Calculated properties

| formula | space group | theory | remark | result |
|---|---|---|---|---|
| Mg₂Be₆PoTe₇ | P4̄m2, no. 115 | r2SCAN+rVV10 | - | theoretical density 4.98 g cm⁻³; energy above the lowest-energy combination of other phases 47 meV atom⁻¹; cohesive energy per atom 3.45 eV atom⁻¹ |
| amorphous Si-Ta-Y-O (cation ratio Si:Ta:Y = 55:39:6) | - | a learned potential | - | mass per unit volume 4.257 g cm⁻³; atomic density 64.408 atoms/nm³; ⟨CN_cation⟩ 4.630 |
| amorphous (Al₀.₅Sc₀.₅)₂O₃ | - | r2SCAN+rVV10 | a learned potential made the glass | mass per unit volume 3.46 g cm⁻³ |
| amorphous cobalt-scandium (89 at.% Co and 11 at.% Sc) | - | r²SCAN | a learned potential made the glass | density (d) 7.939 g cm⁻³; mean coordination number 12.525; average bond distance 2.577 Å; E_form 0.011 eV atom⁻¹ |